Calculated properties

r²SCAN+rVV10 run on BiAuRb (Imma) finished: net magnetic moment = 0.00 μB/formula unit
r²SCAN+rVV10 run on CoRh4 (I4/m) (remark: another spin order may be lower) finished: net magnetic moment per f.u. = 3.48 Bohr magnetons
LDA (VWN) run on O1-CoO2 (P-3m1) (remark: other calculations of this phase find no net moment) finished: net magnetic moment per f.u. = 0.62 Bohr magnetons
r2SCAN meta-GGA run on MoZr3C4 (C2/m) finished: magnetic moment = 0.00 μB/formula unit
r2SCAN meta-GGA run on IrLaAsO (P4/nmm) finished: magnetic moment = 0.00 μB per formula unit
r2SCAN meta-GGA run on CsMg2(BF4)5 (C2/m) finished: total magnetic moment = 0.00 μB/formula unit
r²SCAN+rVV10 run on Al3SbTe3 (Pc) finished: total spin moment per formula unit = 0.00 μB
HSEsol run on In4CdP4Se (R3m) finished: net moment = 0.00 μB/formula unit
DFT-LDA run on MnGeS2 (C2/m) finished: magnetic moment per formula unit = 0.00 μB
HSE06+D3 run on W5Si3-type Cr5Si3 finished: magnetic moment = 0.43 μB/formula unit
PBEsol+SOC run on HfVO4 (I41md) finished: total magnetic moment = 1.00 μB per formula unit
r2SCAN meta-GGA run on Al4Ga4OsRu3 (P3212) finished: total magnetic moment per formula unit = 0.00 μB
r2SCAN meta-GGA run on Ti5ON4 (R-3m) finished: total spin moment = 0.00 μB per formula unit
r2SCAN meta-GGA run on Ru3Si (Fm-3m) finished: magnetic moment = 3.1 μB per formula unit
r²SCAN+rVV10 run on AuDySrSe3 (Pnma) (remark: 4f moments left out) finished: total spin moment = 0.00 μB/formula unit
HSE06 hybrid DFT run on CoLa2CaSrTe2O12 (R3) (remark: another spin order may be lower) finished: net magnetic moment = 3.00 μB/formula unit
r2SCAN meta-GGA run on PmZn3 (P63/mmc) (remark: 4f moments left out) finished: magnetic moment = 0.00 μB/formula unit
r2SCAN meta-GGA run on Mo3V2N6 (P63/mcm) (remark: the magnetic order is undecided) finished: total magnetic moment per formula unit = 0.00 μB
rev-vdW-DF2 run on ZrGeO3 (R-3) finished: net moment per formula unit = 0.00 μB
r²SCAN+U run on double perovskite WFeSr2O6 finished: total spin moment = 0.00 μB/formula unit
r2SCAN meta-GGA run on CrFeO3 (R-3) finished: magnetic moment per formula unit = 2.0 μB
PBEsol+SOC run on VLaO3 (Imma) finished: net magnetic moment = 0.00 μB per formula unit
DFT (PBE) run on ZrReCo (Amm2) finished: magnetic moment = 0.00 μB/formula unit
PBEsol+SOC run on Gd2SbO2 (I4/mmm) (remark: other calculations of this phase find no net moment) finished: net magnetic moment = 13.87 μB per formula unit
optB86b-vdW run on Ir5Co (P4/mmm) finished: magnetic moment = 0.00 μB per formula unit
r2SCAN meta-GGA run on ZrSc4N5 (Immm) finished: net magnetic moment per f.u. = 0.00 Bohr magnetons
r2SCAN meta-GGA run on scheelite-type TcRbO4 finished: magnetic moment = 0.00 μB/formula unit
vdW-DF-cx run on Ru2LaKO6 (P4/mmm) (remark: doubtful; another spin order may be lower) finished: magnetic moment per formula unit = 0.75 μB
AM05 run on SnInNiMn (F-43m) (remark: another spin order may be lower) finished: total magnetic moment per formula unit = 3.85 μB
r2SCAN meta-GGA run on cubic Ca2Ge finished: magnetic moment per formula unit = 0.00 μB
HSE06 hybrid DFT run on HgAg2SiSe4 (Pmn21) finished: magnetic moment = 0.00 μB/formula unit
r²SCAN+rVV10 run on Tl5Mg7 (Cmmm) finished: total magnetic moment per formula unit = 0.00 μB